{"formula": "monoclinic HfO2", "sg": "P21/c", "case": "Al on Hf's site next to S on O's site", "xc": "HSE06", "remark": "Al_Hf–S_O(+7) has rearranged away from the named sites; the host may rearrange around Al_Hf–S_O(+7); Al_Hf–S_O(+7) may not be converged; a level of Al_Hf–S_O may be missing; shallow levels aren't counted", "highest stable charge [e]": 7}
{"formula": "zinc-blende GaP", "sg": "F4̄3m, No. 216", "case": "N at the P position next to Te at the P position", "xc": "HSE06", "remark": "shallow levels aren't counted", "highest stable charge [e]": 1}
{"formula": "zinc-blende AlAs", "case": "Te at the As position next to a H interstitial defect", "xc": "HSE06", "remark": "Te_As–H_i(+2) is lower with its parts further apart; shallow levels aren't counted", "highest stable charge [e]": 2}
{"formula": "cubic C", "sg": "Fd3̄m, No. 227", "case": "substitutional N next to substitutional Si", "xc": "HSE06", "remark": "shallow levels aren't counted", "highest stable charge [e]": 1, "lowest stable charge [e]": -1}
{"formula": "wurtzite ZnO", "sg": "P63mc", "case": "vacancy of Zn next to interstitial H", "xc": "HSE06", "remark": "shallow levels aren't counted", "highest stable charge [e]": 1, "lowest stable charge [e]": -1}
{"formula": "Cu2O", "sg": "Pn-3m", "case": "Mg on Cu's site", "xc": "HSE06", "remark": "shallow levels aren't counted", "highest stable charge [e]": 1}
{"formula": "3C-SiC", "case": "O at the C position next to the Si vacancy", "xc": "HSE06", "remark": "shallow levels aren't counted", "highest stable charge [e]": 1, "lowest stable charge [e]": -1}
{"formula": "corundum (Al₂O₃)", "case": "N at the O position next to Si at the Al position", "xc": "HSE06", "remark": "N_O–Si_Al(+4) may not be converged; shallow levels aren't counted", "highest stable charge [e]": 4}
{"formula": "baddeleyite (ZrO₂)", "case": "F at the O position", "xc": "HSE06", "remark": "shallow levels aren't counted", "highest stable charge [e]": 1, "lowest stable charge [e]": 0}
{"formula": "cubic InP", "sg": "F4̄3m, No. 216", "case": "Be at the In position next to Zn at the In position", "xc": "HSE06", "remark": "the host may rearrange around Be_In–Zn_In(0); shallow levels aren't counted", "highest stable charge [e]": 0}
{"formula": "wurtzite AlN", "case": "Mg at the Al position next to S at the N position", "xc": "HSE06", "remark": "shallow levels aren't counted", "highest stable charge [e]": 1, "lowest stable charge [e]": 0}
{"formula": "beta-Si₃N₄", "case": "Ti at the Si position", "xc": "HSE06", "remark": "shallow levels aren't counted", "highest stable charge [e]": 0, "lowest stable charge [e]": -2}
{"formula": "cubic BAs", "sg": "F-43m", "case": "As on B's site next to a vacancy of B", "xc": "HSE06", "remark": "shallow levels aren't counted", "highest stable charge [e]": 1, "lowest stable charge [e]": -1}
{"formula": "cubic ZnTe", "sg": "F4̄3m, No. 216", "case": "Al at the Zn position next to the Zn vacancy", "xc": "HSE06", "remark": "shallow levels aren't counted", "highest stable charge [e]": 0, "lowest stable charge [e]": -1}
{"formula": "bixbyite In2O3", "sg": "Ia-3", "case": "interstitial F next to interstitial H", "xc": "HSE06", "remark": "shallow levels aren't counted", "highest stable charge [e]": 1, "lowest stable charge [e]": 0}